DFT results

* Ti6NiTe2 in P-62m: r2SCAN meta-GGA unit cell volume (9 atoms) 156.2 Å³